DFT results

| crystal | method | remark | result |
|---|---|---|---|
| R-3m Bi2Te2Se (0001) deposited on P-4m2 Ga2AsP (100) [zincblende (110)] | r2SCAN+rVV10 | - | W_sep 0.30 J/m²; shortest interatomic distance across the interface 3.01 Å |
| R-3m PtCoO2 (01-12) deposited on F-43m BeS (110) | r2SCAN+rVV10 | this method failed a lab check: work of separation | W_sep 0.74 J/m² |
| Sn (100)/RuB2 (110) stack | r2SCAN+rVV10 | - | W_sep 1.79 J/m²; work of adhesion (capped at twice the metal surface energy) 1.19 J/m²; θ_c 0 degrees; interfacial distance 2.24 Å |
| P4_32_12 SiO2 (101) deposited on Pnma CaH2 (011) | r2SCAN+rVV10 | - | W_sep 2.00 J/m²; shortest interatomic distance across the interface 1.47 Å; interface dipole potential 1.94 eV |
| P2_1/c XeF4 (11-1) deposited on P6_3/mmc MoSe2 (0001), fit 2 | r2SCAN+rVV10 | - | W_sep 0.198 J/m²; shortest interatomic distance across the interface 3.00 Å; interface dipole potential 0.202 eV |
| P6/mmm NbAu2 (10-10) deposited on Pnma GeSe (100) | r2SCAN+rVV10 | this method failed a lab check: work of separation | W_sep 2.63 J/m² |
| I4mm BaSrTi2O6(100) [perovskite (110)] on Fd-3m Si(100), fit 4 | r2SCAN+rVV10 | - | W_sep 1.97 J/m²; shortest interatomic distance across the interface 1.67 Å; interface dipole potential -1.20 eV |
| P-4m2 InGaSb2 (100) [zincblende (110)] deposited on Cmcm SnSe (010) | r2SCAN+rVV10 | - | W_sep 0.385 J/m²; shortest interatomic distance across the interface 3.18 Å; interface dipole potential 0.248 eV |
| P31c Si3N4(10-10) on P63/mmc WS2(0001) | r2SCAN+rVV10 | - | W_sep 0.628 J/m²; shortest interatomic distance across the interface 2.33 Å; interface dipole potential 1.03 eV |
| Pnma TlF3 (010) deposited on R-3m KLuS2 (10-11) | r2SCAN+rVV10 | - | W_sep 1.55 J/m²; shortest interatomic distance across the interface 2.04 Å |
| Pm-3m LaB6 (111) deposited on P6_3/mmc V2AlC (0001) | r2SCAN+rVV10 | - | W_sep 4.16 J/m²; shortest interatomic distance across the interface 2.30 Å; contact potential across the interface -0.953 eV |
| Fm-3m PbSe (110) deposited on Fm-3m CaF2 (110) | r2SCAN+rVV10 | - | W_sep 0.35 J/m²; shortest interatomic distance across the interface 2.40 Å; interface dipole potential 1.01 eV |